Computed values

epsilon-FeSi by MACE-MPA-0 (machine-learned potential) → volume of the unit cell (8 atoms) 85.96 Å³, volume per atom 10.74 Å³
Cu3Sn in P63/mmc by r2SCAN → volume of the unit cell (Z = 2) 112.5 Å³
NaAsNCl in R3m by r2SCAN → volume of the unit cell (hexagonal axes, Z = 3) 191.6 Å³, volume per atom 15.97 Å³
CuYOSe in P4/nmm by r2SCAN+rVV10 → volume of the unit cell (Z = 2) 129.0 Å³, volume per atom 16.13 Å³
C3H3AgN2 in Pbca by r2SCAN+rVV10 → volume of the unit cell (Z = 8) 775.4 Å³
Ir2Ti in Cmmm by LDA → volume of the unit cell (12 atoms) 169.6 Å³, volume per atom 14.13 Å³
WAsO4 in P1 by r2SCAN+rVV10 → volume of the unit cell 1076 Å³, number of atoms in the cell 72
Ga2PAs in Cm by GFN1-xTB (tight binding) → volume of the unit cell 556.5 Å³, number of formula units Z 6
Nb2MoCo in Fm-3m by SevenNet-l3i5 (machine-learned potential) → volume of the unit cell 250.4 Å³, number of formula units Z 4, volume per atom 15.65 Å³
Al2PtRh in Cmmm by vdW-DF-cx → volume of the unit cell 110.6 Å³, number of atoms in the cell 8
Yb6Ni3Al7O24 in I-43d by r2SCAN+U → volume of the unit cell (160 atoms) 1720 Å³
HfPd2O6 in P-31m by vdW-DF-cx → volume of the unit cell (9 atoms) 100.5 Å³